Simulation summary

With LAK, we obtain for zincblende gallium antimonide (F$\bar{4}$3m, No. 216) a volume of the conventional unit cell (8 atoms) of 245.0 Å³.
With GGA-PBEsol, we obtain for intermetallic LaCoAl$_4$ (Pmma, No. 51) a volume of the conventional unit cell (Z = 2) of 212.7 Å³.
With GGA-PBEsol, we obtain for LiTlCl2 (Cmcm) a volume of the conventional unit cell of 396.3 Å³ and a number of atoms in the cell of 16.
Calculations on Hg$_3$MgS$_2$Se$_2$ (Cmm2, No. 35) with HSE yield a volume of the conventional unit cell of 430.0 Å³, a number of formula units Z of 2 and a volume per atom of 26.88 Å³.
Calculations on cubic BaZrO3 (Pm-3m) with r2SCAN0 yield a volume of the conventional unit cell of 73.20 Å³, a number of atoms in the cell of 5 and a volume per atom of 14.64 Å³.
With HSE, we obtain for CdScS2 (R-3m) a volume of the conventional unit cell (hexagonal axes, 12 atoms) of 248.1 Å³.
Calculations on AuSiSb (R3m, No. 160) with r²SCAN yield a volume of the conventional unit cell (hexagonal axes) of 252.8 Å³, a number of atoms in the cell of 9 and a volume per atom of 28.09 Å³.
With DFT-LDA, we obtain for ordered Mg$_{0.75}$Zn$_{0.25}$O (Cmmm, No. 65) a volume of the conventional unit cell of 147.2 Å³ and a number of atoms in the cell of 16.
Calculations on Zr35TiNi11BiN12 (Pmm2) with r²SCAN yield a volume of the conventional unit cell (60 atoms) of 979.8 Å³.
Calculations on MgTi8O16 (P1) with r2SCAN+U yield a volume of the conventional unit cell (25 atoms) of 275.8 Å³ and a volume per atom of 11.03 Å³.
Calculations on MgAlCH (P4/mmm, No. 123) with GGA-PBEsol yield a volume of the conventional unit cell of 39.49 Å³, a number of formula units Z of 1 and a volume per atom of 9.873 Å³.
Calculations on Mg2AuGa (Fm-3m) with r²SCAN yield a volume of the conventional unit cell (16 atoms) of 286.2 Å³ and a volume per atom of 17.89 Å³.
Calculations on Cu$_3$AsS$_4$ (Pm, No. 6) with PET-OMat-S (machine-learned potential) yield a volume of the conventional unit cell of 151.3 Å³, a number of formula units Z of 1 and a volume per atom of 18.91 Å³.
Calculations on Cu24Ta8Se31S (R3m) with r2SCANh yield a volume of the conventional unit cell (hexagonal axes) of 4406 Å³ and a number of formula units Z of 3.
Calculations on the lithium copper niobium oxide Li$_3$CuNbO$_5$ (P$\bar{1}$, No. 2) with r²SCAN yield a volume of the conventional unit cell of 186.4 Å³, a number of formula units Z of 2 and a volume per atom of 9.320 Å³.
With r²SCAN, we obtain for intermetallic BaMg$_2$AuZn (I4mm, No. 107) a volume of the conventional unit cell (10 atoms) of 255.1 Å³.